Calculated properties

According to strained cells' levels (r²SCAN, without spin-orbit coupling), K4ZnF6 [R-3c, #167] has an electron DP constant of 3.5 eV.
According to strained cells' levels (r²SCAN, without spin-orbit coupling), Cd2Te3O8 [C2] has an electron DP constant of 1.1 eV.
At the strained cells' levels (r²SCAN, without spin-orbit coupling) level, Tl2SrPbSi2Te6 [P-31c, #163] (temperature: 600, bands: hse06, carriers: electrons, doping: 19) shows an electron DP constant of 0.4 eV.
At the strained cells' levels (r²SCAN, without spin-orbit coupling) level, InGaTeSe [R3m] (temperature: 600, bands: hse06, carriers: electrons, doping: 19) shows an electron DP constant of 2.5 eV.
According to strained cells' levels (r²SCAN, without spin-orbit coupling), 1T-GeI2 has an electron DP constant of 4.0 eV.
At the strained cells' levels (r²SCAN, without spin-orbit coupling) level, ordered ZnSe0.25S0.75 [R3m, #160] shows an electron DP constant of 6.5 eV.
At the strained cells' levels (r²SCAN, without spin-orbit coupling) level, BiScTeO6 [P-31c, #163] shows an electron DP constant of 4.0 eV.